crystal, space group, lab value, functional, result
Ca6RhAg2, P-62m, -, r²SCAN, λ 0.15; proportion of the total e-ph coupling strength λ carried by the three lowest-lying branches 33 %; Tc 0.00 K; superconducting Tc from anisotropic theory 0.00 K; phonon-enhanced Sommerfeld coefficient 10 mJ/(K² mol of formula units); electronic density of states N(EF) for both spin directions 0.43 per eV per atom
Nb2SnC MAX phase, P63/mmc, superconducting temperature 7.8 K, PBEsol + SOC, λ 0.40; proportion of the total e-ph coupling strength λ carried by the three lowest-lying branches 14 %; Tc 0.44 K; superconducting Tc from anisotropic theory 0.57 K; McMillan superconducting critical temperature 0.51 K; Tc^AD 0.52 K
tetragonal PtZn3, I4/mmm, -, r²SCAN, λ 0.37; proportion of the total e-ph coupling strength λ carried by the three lowest-lying branches 64 %; Tc 0.10 K; superconducting Tc from anisotropic theory 0.18 K; McMillan superconducting critical temperature 0.12 K; Tc^AD 0.12 K
SrNi3Ge2, P63/mmc, -, r²SCAN, λ 0.25; proportion of the total e-ph coupling strength λ carried by the three lowest-lying branches 23 %; Tc 0.00 K; superconducting Tc from anisotropic theory 0.00 K; phonon-enhanced Sommerfeld coefficient 7.6 mJ/(K² mol of formula units); electronic density of states N(EF) for both spin directions 0.43 per eV per atom
orthorhombic Mo3Ta, Immm, -, PBEsol + SOC, λ 0.25; proportion of the total e-ph coupling strength λ carried by the three lowest-lying branches 25 %; Tc 0.00 K; superconducting Tc from anisotropic theory 0.00 K; phonon-enhanced Sommerfeld coefficient 5.3 mJ/(K² mol of formula units); electronic density of states N(EF) for both spin directions 0.45 per eV per atom
ω-tungsten diboride, -, -, PBEsol + SOC, λ 0.36; proportion of the total e-ph coupling strength λ carried by the three lowest-lying branches 24 %; Tc 0.22 K; superconducting Tc from anisotropic theory 0.32 K; McMillan superconducting critical temperature 0.26 K; Tc^AD 0.27 K
cubic Be13Ca, Fm-3c, -, r²SCAN, λ 0.19; proportion of the total e-ph coupling strength λ carried by the three lowest-lying branches 4 %; Tc 0.00 K; superconducting Tc from anisotropic theory 0.00 K; phonon-enhanced Sommerfeld coefficient 4.1 mJ/(K² mol of formula units); electronic density of states N(EF) for both spin directions 0.10 per eV per atom
Ta2C, Pnnm, Ta2C (P-3m1): superconducting temperature 3.2 K, r²SCAN, λ 0.22; proportion of the total e-ph coupling strength λ carried by the three lowest-lying branches 27 %; Tc 0.00 K; superconducting Tc from anisotropic theory 0.00 K; phonon-enhanced Sommerfeld coefficient 1.9 mJ/(K² mol of formula units); electronic density of states N(EF) for both spin directions 0.23 per eV per atom
orthorhombic In4NiSr, Cmcm, -, r²SCAN, λ 0.35; proportion of the total e-ph coupling strength λ carried by the three lowest-lying branches 16 %; Tc 0.00 K; superconducting Tc from anisotropic theory 0.00 K; phonon-enhanced Sommerfeld coefficient 7.0 mJ/(K² mol of formula units); electronic density of states N(EF) for both spin directions 0.37 per eV per atom
NiIrZn2, P4/mmm, -, PBEsol + SOC, λ 0.13; proportion of the total e-ph coupling strength λ carried by the three lowest-lying branches 56 %; Tc 0.00 K; superconducting Tc from anisotropic theory 0.00 K; phonon-enhanced Sommerfeld coefficient 3.3 mJ/(K² mol of formula units); electronic density of states N(EF) for both spin directions 0.31 per eV per atom
tetragonal La5PtSe4, I4/mmm, -, r²SCAN, λ 0.49; proportion of the total e-ph coupling strength λ carried by the three lowest-lying branches 49 %; Tc 0.47 K; superconducting Tc from anisotropic theory 0.80 K; McMillan superconducting critical temperature 0.56 K; Tc^AD 0.58 K